Compound, Symmetry, Method, Calculated bandgap [eV]
GdCuO2, "R-3m, No. 166", hybrid DFT (HSE06), 3.91